Simulation summary

Co1 Hf1 Si2 Ti1 in I-4m2 by GGA-PBE -> volume of the conventional unit cell 152.5 Å³, number of atoms in the cell 10
Ba6 Ge3 Si2 Sn1 Zn6 in P-62m by GGA-PBEsol -> volume of the conventional unit cell 489.2 Å³, number of formula units Z 1